DFT results

| formula | symmetry | method | result | lab value |
|---|---|---|---|---|
| Sr2ScPt4Sn3 | #115 | r²SCAN | energy above hull 46 meV/atom; cohesive energy 4.95 eV/atom; states at Fermi level 0.50 per eV per atom; unenhanced Sommerfeld coefficient 11.9 mJ/(mol K²); density 9.76 g/cm³; formation energy with spin-orbit coupling -0.911 eV/atom | - |
| SrAu2Sn2 | I4/mmm | r²SCAN | energy above hull 48 meV/atom; cohesive energy 3.57 eV/atom; states at Fermi level 0.39 per eV per atom; unenhanced Sommerfeld coefficient 4.65 mJ/(mol K²); density 9.41 g/cm³; formation energy with spin-orbit coupling -0.546 eV/atom | - |
| NbTe2 | P-6m2 | r2SCAN+rVV10 | energy above hull 0.0 meV/atom; cohesive energy 4.47 eV/atom; states at Fermi level 0.43 per eV per atom; unenhanced Sommerfeld coefficient 3.00 mJ/(mol K²); density 7.01 g/cm³; formation energy with spin-orbit coupling -0.539 eV/atom | NbTe2 (C2/m): Sommerfeld coefficient 3 mJ/(mol K²), density 7.6 g/cm³ |
| Gd2B3C2 | #65 | r²SCAN | energy above hull 0.0 meV/atom; cohesive energy 6.53 eV/atom; states at Fermi level 0.23 per eV per atom; unenhanced Sommerfeld coefficient 3.78 mJ/(mol K²); density 7.07 g/cm³ | - |
| SrLa2SbN | #123 | r2SCAN+rVV10 | energy above hull 104 meV/atom; cohesive energy 4.79 eV/atom; states at Fermi level 0.62 per eV per atom; unenhanced Sommerfeld coefficient 7.30 mJ/(mol K²); density 6.33 g/cm³; formation energy with spin-orbit coupling -1.195 eV/atom | - |
| ZrIr | Cmcm | r²SCAN | energy above hull 0.0 meV/atom; cohesive energy 7.38 eV/atom; states at Fermi level 0.33 per eV per atom; unenhanced Sommerfeld coefficient 1.56 mJ/(mol K²); density 12.86 g/cm³; formation energy with spin-orbit coupling -0.957 eV/atom | - |
| LaPdGe | #187 | r²SCAN | energy above hull 24 meV/atom; cohesive energy 4.97 eV/atom; states at Fermi level 0.38 per eV per atom; unenhanced Sommerfeld coefficient 2.64 mJ/(mol K²); density 7.78 g/cm³ | - |
| Hf3NiRh2Ga3 | P-62m | r²SCAN | energy above hull 0.0 meV/atom; cohesive energy 5.61 eV/atom; states at Fermi level 0.40 per eV per atom; unenhanced Sommerfeld coefficient 8.46 mJ/(mol K²); density 11.57 g/cm³; formation energy with spin-orbit coupling -0.816 eV/atom | - |
| YTe5 | Cmcm | r2SCAN+rVV10 | energy above hull 102 meV/atom; cohesive energy 3.43 eV/atom; states at Fermi level 0.28 per eV per atom; unenhanced Sommerfeld coefficient 3.90 mJ/(mol K²); density 5.60 g/cm³; formation energy with spin-orbit coupling -0.619 eV/atom | - |
| Ba2Pd4Sn3Sb | #115 | r²SCAN | energy above hull 18 meV/atom; cohesive energy 4.05 eV/atom; states at Fermi level 0.53 per eV per atom; unenhanced Sommerfeld coefficient 12.5 mJ/(mol K²); density 7.94 g/cm³; formation energy with spin-orbit coupling -0.769 eV/atom | - |
| V4SiC2S | P-6m2 | r²SCAN | energy above hull 106 meV/atom; cohesive energy 5.89 eV/atom; states at Fermi level 0.55 per eV per atom; unenhanced Sommerfeld coefficient 10.40 mJ/(mol K²); density 5.33 g/cm³ | - |
| Ti5MoZn2 | I4/mmm | r²SCAN | energy above hull 35 meV/atom; cohesive energy 4.14 eV/atom; states at Fermi level 0.88 per eV per atom; unenhanced Sommerfeld coefficient 16.56 mJ/(mol K²); density 6.04 g/cm³ | - |